Computed values

According to r²SCAN, FeSi4As4 (space group P1, No. 1) has a wavenumber of the most intense infrared band of 406 cm^-1, a band strength A of the most intense IR absorption of 600 km/mol, a combined IR intensity of all vibrational modes of 3573 km/mol and a highest polar longitudinal optical phonon frequency of 441 cm^-1.
At the r2SCAN+rVV10 and r2SCAN level, hexagonal potassium bismuthide (space group P6_3/mmc, No. 194) shows a wavenumber of the most intense infrared band of 71 cm^-1, a band strength A of the most intense IR absorption of 128 km/mol, a combined IR intensity of all vibrational modes of 255 km/mol and a highest polar longitudinal optical phonon frequency of 133 cm^-1.